Crystal & Symmetry & System & Method & Remark & Formation energy per atom [eV atom⁻¹] & experiment \\
\hline
kappa-phase Zr$_{9}$Mo$_{4}$O$_{3}$ & - & - & r²SCAN & - & -1.18 & - \\
rhombohedral PdScAlTe$_{5}$ & R-3m & non-spin-polarized & r2SCAN+rVV10 & - & -0.70 & - \\
triclinic Sr$_{3}$NiO$_{5}$ & P-1 & - & r2SCAN+U & - & -2.37 & - \\
Cs6O2ClBr & Cmmm & - & LAK & doubtful: it includes the strain energy of another functional's geometry & -1.55 & - \\
Rb2PdI2Br2 & Pmm2, #25 & - & r2SCAN+rVV10 & - & -1.20 & - \\
chalcopyrite cadmium silicon arsenide & - & - & HSE06 & - & -0.21 & formation enthalpy = -74.5 kJ/mol \\
cubic CaLaGa$_{4}$ & F-43m & - & r²SCAN & - & -0.55 & - \\
tetragonal CuGaSiSe$_{4}$ & I-4 & - & r²SCAN & - & -0.55 & - \\